Simulation summary

crystal; space group; functional; result
orthorhombic CdGeS; Imm2, #44; r2SCAN+rVV10; unit-cell volume (36 atoms) 871.6 Å³
tetragonal CaRuCoAs2; I-4m2, #119; MACE-MPA-0 (machine-learned potential); "unit-cell volume (10 atoms) 176.8 Å³; volume per atom 17.68 Å³"
tetragonal Nb2Hf2C3; I4/mmm, #139; PBEsol; "unit-cell volume 183.0 Å³; number of atoms in the cell 14"
tetragonal Ru5ZnAl7; I4mm, #107; PBEsol; unit-cell volume (26 atoms) 350.5 Å³
trigonal LaAg3Sb2; P-3m1, #164; PBEsol; "unit-cell volume 136.4 Å³; number of atoms in the cell 6"
trigonal MgSiN2; P3m1, #156; r2SCAN; "unit-cell volume (Z = 1) 43.25 Å³; volume per atom 10.81 Å³"
rhombohedral Dy3BiGe3S12; R3c, #161; r2SCAN; "unit-cell volume (hexagonal axes) 2511 Å³; number of atoms in the cell 114"
trigonal La2Au6Al; P-3m1, #164; HSE06; "unit-cell volume (9 atoms) 195.9 Å³; volume per atom 21.77 Å³"
Fe2VO5; P-1; r2SCAN; "unit-cell volume 181.0 Å³; number of formula units Z 2; volume per atom 11.31 Å³"
orthorhombic Fe14AlGe; Cmmm, #65; r2SCAN; "unit-cell volume 382.1 Å³; number of atoms in the cell 32"
hexagonal LaCuSi; P6_3/mmc, #194; PBEsol; unit-cell volume (6 atoms) 124.3 Å³
hexagonal Al2InGaO6; P-6m2, #187; PBE; "unit-cell volume 112.3 Å³; number of formula units Z 1; volume per atom 11.23 Å³"
Mg2NbRh4In; P4/mmm; r2SCAN; "unit-cell volume (8 atoms) 123.2 Å³; volume per atom 15.40 Å³"
Na4Np3VS8; R-3m; r2SCAN; "unit-cell volume (hexagonal axes) 1078 Å³; number of formula units Z 3; volume per atom 22.46 Å³"
hexagonal HfW2MoN4; P-6m2, #187; SevenNet-l3i5 (machine-learned potential); unit-cell volume (8 atoms) 85.16 Å³
rhombohedral RbK2ScBr6; R3, #146; B1WC; "unit-cell volume (hexagonal axes) 1119 Å³; number of atoms in the cell 30"
Mn3Si2Te6; P-31c; r2SCAN; "unit-cell volume 617.3 Å³; number of atoms in the cell 22; volume per atom 28.06 Å³"
orthorhombic TiCrNi6; Pmm2, #25; PET-OMat-S (machine-learned potential); "unit-cell volume 90.19 Å³; number of formula units Z 1"
tetragonal WCu; P4/mmm, #123; r2SCAN+rVV10; "unit-cell volume (Z = 1) 27.14 Å³; volume per atom 13.57 Å³"
orthorhombic TaAl2; Cmmm, #65; PET-OMat-S (machine-learned potential); unit-cell volume (12 atoms) 194.8 Å³
cubic CuNbF6; Fm-3m, #225; HSE06; "unit-cell volume 565.3 Å³; number of atoms in the cell 32"
BaCaAu4Si4; Cmmm; SevenNet-0 (machine-learned potential); "unit-cell volume 413.1 Å³; number of formula units Z 2"
CsKSe; Pnma; PBE; "unit-cell volume 480.6 Å³; number of formula units Z 4"
rhombohedral MgHg3Te4; R3m, #160; PBEsol; "unit-cell volume (hexagonal axes) 826.2 Å³; number of formula units Z 3"